[r²SCAN] amorphous Ni72N28 (remark: a learned potential made the glass): mass density = 7.51 g/cm^3
[r2SCAN+rVV10] tetragonal zinc germanium arsenide (100) covered by tetragonal zinc silicon arsenide (100), fit 3: shortest cross-interface distance d_min = 2.39 Å
[PBEsol] Ti2NbNi3 [Amm2]: E_f = -0.08 eV/atom
[r2SCAN+rVV10 with HSE06 band edges] Ba3Sb2O [Pbam], C substitutional on O (C_O), under the most favorable growth conditions for the defect (remark: further charges may be stable): defect formation energy with E_F halfway between the VBM and CBM = 4.47 eV
[r2SCAN+rVV10] La3Ag3Sb4 [I-43d]: energy above the convex hull = 44 meV atom⁻¹, cohesive energy = 4.25 eV/atom, ρ = 7.74 g/cm^3, formation enthalpy with spin-orbit coupling = -0.909 eV/atom
[LDA] SnCdTe2 [P3m1]: lowest zone-center optical phonon frequency (negative if imaginary) = 16.74 1/cm
[r2SCAN+rVV10] Rb4Sc3USe8 [R-3m]: plasma energy = 0.35 eV, Fermi velocity v_F (rms) = 1.53 ×10⁵ m/s, ρ·λ = 662 ×10⁻¹⁶ Ω m², minimum plasma energy ħω_p = 0.21 eV, Drude plasma energy (maximum over directions) = 0.40 eV, resistivity × MFP along the best axis = 506 ×10⁻¹⁶ Ω m²
[r²SCAN] CaSbF5 [P2_1/c]: conduction-band effective mass 6° off the bc-plane normal = 0.73 m_e, m_e* at 6° from c = 1.1 m_e, effective electron mass in the b direction = 1.2 m_e
[r²SCAN] Ca3Hf2ZrP6 [C2/m]: spectral reflectance R(λ) at 450 nm = 29 %, spectral reflectance R(λ) at 550 nm = 46 %, spectral reflectance R(λ) at 633 nm = 45 %, spectral reflectance R(λ) at 650 nm = 45 %
[r²SCAN] Ba2ScGaO5 [Imma]: Frohlich constant for electrons = 2.35, e⁻ polaron binding energy = 149 meV, electron polaron effective mass = 0.94 m_e, dimensionless Fröhlich hole–phonon coupling constant = 3.88, polaron binding energy for holes = 248 meV, mean longitudinal optical phonon energy = 61 meV
[r²SCAN] V6Ge5 [Ibam]: stiffness coefficient c44 = 76.7 GPa, stiffness coefficient c55 = 106 GPa, stiffness coefficient c66 = 92.6 GPa
[r²SCAN] Na3Mg2OsO6 [C2/m]: electron density-of-states effective mass = 11 m_e, N_C (300 K) = 9.1e+20 cm^-3, energy distance to the next-lowest conduction band with the same spin orientation = 0.02 eV, effective mass of holes = 4.1 m_e, hole density-of-states effective mass = 5.3 m_e, N_v at 300 K = 3.1e+20 cm^-3